Calculated properties

With GGA-PBEsol, we obtain for Ti5MoCN5 [P3m1, no. 156] a bulk modulus of 305 GPa.